Task: estimate the optB88-vdW result for VBr3 [R-3].
Answer: volume of the conventional unit cell (hexagonal axes, 24 atoms) 643.2 Å³ and volume per atom 26.80 Å³

Task: estimate the SevenNet-l3i5 (machine-learned potential) result for DyAgCu₃Au intermetallic [No. 8].
Answer: volume of the conventional unit cell 196.7 Å³ and number of formula units Z 2

Task: estimate the r2SCAN meta-GGA result for CaLa3N4 [Pm-3m].
Answer: volume of the conventional unit cell 141.3 Å³ and number of atoms in the cell 8

Task: estimate the MACE-MPA-0 (machine-learned potential) result for cubic TaC.
Answer: volume of the conventional unit cell (Z = 4) 89.30 Å³ and volume per atom 11.16 Å³

Task: estimate the AM05 result for Sr3CaS3O [Amm2].
Answer: volume of the conventional unit cell (Z = 2) 390.4 Å³

Q: What does GGA-PBE give for indium telluride (InTe) [No. 71]?
A: The volume of the conventional unit cell (Z = 4) is 244.1 Å³.

Task: estimate the GGA-PBEsol result for AgAl intermetallic [No. 131].
Answer: volume of the conventional unit cell 129.4 Å³ and number of formula units Z 4

Task: estimate the GGA-PBEsol result for Si₄GeSn₃ [No. 160].
Answer: volume of the conventional unit cell (hexagonal axes) 607.0 Å³, number of atoms in the cell 24 and volume per atom 25.29 Å³

Task: estimate the r2SCAN+rVV10 result for CrSeS [No. 160].
Answer: volume of the conventional unit cell (hexagonal axes, Z = 3) 175.9 Å³

Q: What does GGA-PBE give for lanthanum iron phosphide (LaFe₂P₂) [No. 139]?
A: The volume of the conventional unit cell (10 atoms) is 159.1 Å³.

Task: estimate the mBEEF result for GeSi₈C₃ [No. 156].
Answer: volume of the conventional unit cell (12 atoms) 177.9 Å³

Q: What does GGA-PBEsol give for magnesium zinc tin oxide (MgZnSn₂O₆) [No. 146]?
A: The volume of the conventional unit cell (hexagonal axes) is 341.5 Å³, the number of formula units Z is 3 and the volume per atom is 11.38 Å³.

Task: estimate the r2SCAN meta-GGA result for Hf₂MnAl₃ intermetallic [No. 166].
Answer: volume of the conventional unit cell (hexagonal axes, 18 atoms) 304.7 Å³

Task: estimate the r2SCAN meta-GGA result for chromium aluminum boride (Cr₂AlB₂) [No. 65].
Answer: volume of the conventional unit cell 93.90 Å³ and number of atoms in the cell 10

Task: estimate the r2SCAN meta-GGA result for Ca₄AgAu₂ intermetallic [No. 8].
Answer: volume of the conventional unit cell 804.4 Å³, number of formula units Z 4 and volume per atom 28.73 Å³

Task: estimate the EAM (force field) result for Cu₃Al intermetallic [No. 59].
Answer: volume of the conventional unit cell (Z = 2) 93.55 Å³